Nb₂BaO₆ (Pmma, orthorhombic) by GGA-PBEsol → unit cell volume (Z = 2) 250.1 Å³
BAl₂PAs₂ (Immm, orthorhombic) by GGA-PBEsol → unit cell volume (12 atoms) 187.1 Å³
H₃B₇O₉ (R3, rhombohedral) by GGA-PBE → unit cell volume (hexagonal axes, 57 atoms) 1519 Å³, volume per atom 26.65 Å³
Fe₂BaSi₂N (I4/mmm, tetragonal) by MACE-MPA-0 (machine-learned potential) → unit cell volume 191.9 Å³, number of atoms in the cell 12, volume per atom 16.00 Å³